Simulation summary

At the derived from HSE06 and from an estimate of the branch point (r²SCAN+rVV10) level, tetragonal TlInCl2 (space group P4/mmm, #123) shows a shifted height of the branch point above the valence-band top of 1.060 eV.